First-principles data

| Crystal | Space group | System | Theory | Result |
|---|---|---|---|---|
| Al7NP3As3 | R3m, No. 160 | - | GGA-PBEsol | E_form -0.47 eV/atom |
| Fe5Co2Al7 | P4/mmm, No. 123 | - | r2SCAN+DMFT at 600 K with a fixed double counting | minimum of the magnetic-ion character at the VBM and at the CBM (DMFT, 0 if gapless or if the gap is set by a wide band) 0.00 % |
| CuAlBr4 (copper(I) tetrabromoaluminate) | P-42c, No. 112 | Br_i | r2SCAN+rVV10 with HSE06 band edges | ZPL (e⁻ capture at q = 0) 2.23 eV; Franck–Condon shift for electron capture at charge 0 0.42 eV; mean energy of the phonons coupled to electron capture by a center of charge 0 25 meV; classical CC-diagram barrier to nonradiative electron trapping by a defect of charge 0 1.97 eV; photoluminescence peak energy for radiative recombination of a conduction-band electron with the defect in charge state 0 1.82 eV; PL FWHM (300 K, electron capture, initial charge 0) 0.36 eV |
| SrY2Se3 | P-3m1 | - | r²SCAN | λ 0.48; relative contribution of the three lowest phonon branches to λ 40 %; SC transition temperature (Tc) 0.75 K; anisotropic Tc 1.0 K; superconducting transition temperature from the McMillan formula 0.84 K; Allen-Dynes superconducting critical temperature 0.86 K |